We ran r2SCAN on Ba1 Hf4 O24 P6 [R-3] and found that its ab-plane hole mass is 23 m0 and its effective mass of holes in the c direction is 18 m0.

We ran r2SCAN+rVV10 on Br8 Ga2 Mg1 [C2/m] and found that its hole effective mass along [010] is 1.1 m0, its hole mass m_h at 21 degrees from [101] is 5.1 m0 and its hole mass m_h at 18 degrees from [10−1] is 7.8 m0.

When Br2 I4 Tl2 U1 [C2/m] is calculated with r2SCAN+U, the hole effective mass along [010] is 1.9 m0, the m_h* (5° from c) is 3.9 m0 and the hole eff. mass (5° from bc-plane normal) is 9.3 m0.

When NpCm2N4 [Pbam] is calculated with r2SCAN, the hole effective mass along [010] is 0.40 m0, the a-axis hole effective mass is 0.47 m0 and the effective mass of holes in the c direction is 6.8 m0.

We ran r2SCAN+rVV10 on Ag2 Br6 Cs1 Y1 [R3] and found that its ab-plane hole mass is 1.9 m0 and its effective mass of holes in the c direction is 0.79 m0.

We ran r2SCAN on O6 Rb1 Ta1 W1 [Ima2] and found that its a-axis hole effective mass is 1.4 m0, its hole effective mass along [010] is 3.8 m0 and its effective mass of holes in the c direction is 7.0 m0.

We ran r2SCAN on Cl2 F1 Gd1 [C2/c] and found that its m_h* (2° from c) is 0.91 m0, its hole effective mass along [010] is 17 m0 and its hole eff. mass (2° from bc-plane normal) is 17 m0.

When DyH2Br [R-3m] is calculated with r2SCAN+rVV10, the ab-plane hole mass is 0.18 m0 and the effective mass of holes in the c direction is 46 m0.

We ran r2SCAN+rVV10 on C6H10N18O2 [P-1] and found that its hole mass m_h at 11 degrees from [01−1] is 9.9 m0.

We ran r2SCAN on Cu1 La1 S1 Se2 Sn1 [Cmcm] and found that its hole effective mass along [010] is 1.0 m0, its a-axis hole effective mass is 1.2 m0 and its effective mass of holes in the c direction is 3.1 m0.

When Cd1 F8 Li1 W1 [I-4] is calculated with r2SCAN+U, the ab-plane hole mass is 6.2 m0.

When C19H13N3 [P-1] is calculated with r2SCAN+rVV10, the hole mass m_h at 2 degrees from [1−10] is 2.6 m0 and the hole mass m_h at 18 degrees from [110] is 35 m0.

When Cs2 H1 K1 Te1 [P4/mmm] is calculated with r2SCAN+rVV10, the ab-plane hole mass is 1.6 m0 and the effective mass of holes in the c direction is 0.42 m0.

When B2 In1 Mn1 O6 [P-1] is calculated with r2SCAN+U, the hole effective mass at 6° from the b axis is 4.2 m0, the hole eff. mass (10° from bc-plane normal) is 9.4 m0 and the m_h* (11° from c) is 15 m0.

When C17H9F4N [P-1] is calculated with r2SCAN+rVV10, the hole effective mass along [010] is 1.7 m0.

When F4 K2 O2 Pu1 [C2/m] is calculated with r2SCAN, the hole effective mass along [010] is 16 m0.